Calculations on C1 Fe1 Ge2 Mn1 Sc2 [Cm, No. 8] with PET-OMat-S (machine-learned potential) yield a cell volume of 205.1 Å³, a number of atoms in the cell of 14 and a volume per atom of 14.65 Å³.
With MACE-MPA-0 (machine-learned potential), we obtain for CrVO4 (chromium orthovanadate) [Cmmm, No. 65] a unit cell volume of 122.8 Å³, a number of atoms in the cell of 12 and a volume per atom of 10.23 Å³.